crystal, space group, method, E_form [eV/atom]
SrCaSbF2, I4mm, DFT-r2SCAN, -2.98
SrNiSO6, P312, DFT-r2SCAN, -1.61
Pt3B2, Imma, DFT-PBEsol, -0.12
YSeF (yttrium fluoroselenide), P63mc, PET-MAD-S 1.6 (machine-learned potential), -3.12